First-principles data

- WTeCl4 (space group P-1): r2SCAN+D3(BJ) volume of the conventional unit cell (12 atoms) 332.5 Å³, volume per atom 27.71 Å³
- AlTe (aluminum telluride) (space group C2/m): r2SCAN+rVV10 volume of the conventional unit cell 269.3 Å³, number of atoms in the cell 8, volume per atom 33.66 Å³